PET-OMAD-S (machine-learned potential) run on RuSn [P213] finished: atomic volume = 16.8 Å3/atom
r²SCAN run on Sc6PdIn3 [P21/m] finished: density of states at the Fermi energy = 0.74 per eV per atom
HSE06 run on spinel MgCo2O4 finished: high-frequency dielectric constant = 4.78, optical index n = 2.19, refractive index anisotropy (Δn) = 0.000, reflectivity below the band gap = 0.139, electronic polarisability = 8.80 Å³ per formula unit
r2SCAN+rVV10 run on Sr2Pt [C2/m] finished: Fermi-level density of states g(E_F) in the presence of SOC = 0.45 per eV per atom
HSE06 run on melt-quenched amorphous ZrO2, C interstitial (remark: this method failed its lab check; a learned potential made the glass) finished: site-to-site standard deviation of the ε(+4/+3) transition level relative to the valence band maximum = 0.54 eV, site-to-site standard deviation of the ε(+3/+2) transition level relative to the valence band maximum = 0.46 eV, site-to-site standard deviation of the ε(+2/+1) transition level relative to the valence band maximum = 0.22 eV, site-to-site standard deviation of the ε(-1/-2) transition level relative to the valence band maximum = 0.25 eV, site-to-site standard deviation of the ε(-2/-3) transition level relative to the valence band maximum = 0.32 eV, site-to-site standard deviation of the ε(-3/-4) transition level relative to the valence band maximum = 0.30 eV
r²SCAN run on Zr4BiSb [I4mm] finished: ε_2 at 0.5 eV excluding the intraband (Drude) term = 43, ε_2 at 0.75 eV excluding the intraband (Drude) term = 36, ε_2 at 1 eV excluding the intraband (Drude) term = 31, ε_2 at 1.25 eV excluding the intraband (Drude) term = 26, ε_2 at 1.5 eV excluding the intraband (Drude) term = 27, ε_2 at 2 eV excluding the intraband (Drude) term = 15
r²SCAN run on Mn2Ni [Pnma] finished: shear modulus = 59 GPa, elastic modulus = 150 GPa
r2SCAN+rVV10 with HSE06 band edges run on monolayer SnO stacked on monolayer HfSSe finished: conduction band offset ΔE_c (positive if lower in HfSSe) = 2.52 eV
r²SCAN run on bixbyite In2O3 [Ia-3], Ge-Ge pair (Ge_In–Ge_In) finished: lowest total energy found for defects 5.08 Å apart minus that of the nearest pair in the +2 charge state = 0.26 eV, lowest total energy found for defects 5.13 Å apart minus that of the nearest pair in the +2 charge state = 0.17 eV
r2SCAN+rVV10 run on film of TiN (100) (Fm-3m) on NbRuSb (110) (F-43m) (remark: this method failed a lab check: work of separation) finished: separation work = 1.77 J/m^2
r2SCAN+U run on AcCoSbO6 [C2] finished: d_NN(Co–O) = 1.85 Å, d_NN(Sb–O) = 1.98 Å, d_NN(Ac–O) = 2.52 Å
HSE06 run on Tl2PbS3 [Immm] finished: theoretical E_g^SOC = 0.00 eV
r2SCAN+rVV10 run on NaIn2NpBr6 [R3] finished: net magnetization = 0.40 Bohr magnetons per atom
r2SCAN with spin–orbit coupling run on Cu2ZnSiTe3S [Cm] (remark: The undoped crystal's own electrons and holes change the coefficient by 10 μV/K or more up to 10¹⁸ per cm³ at 600 K and up to 10¹⁹ at 900 K, and the second set's often at heavier doping and lower temperature too. Those values, of which some even have their sign reversed, hang on the gap, and on giving electrons and holes the same relaxation time. r2SCAN usually makes a gap too narrow. HSE06 gives these bands a gap of 1.02 eV) finished: Seebeck coefficient α at room temperature without doping = -142 μV/K, Seebeck coefficient α at 600 K without doping = -124 μV/K, Seebeck coefficient α at 900 K without doping = -108 μV/K
r²SCAN run on high-pressure delta-V2O5 finished: heat of formation = -2.43 eV atom⁻¹ [experiment: V2O5 (orthorhombic, Pmmn): formation enthalpy = -1551 kJ/mol (298 K)]
r2SCAN+rVV10 with HSE06 band edges run on CsTmZnSe3 [Cmcm], Se vacancy, site 8f at 0 0.38 0.56, in the growth that favours it most (remark: further charges may be stable) finished: formation energy (E_F = E_g/2) = 1.63 eV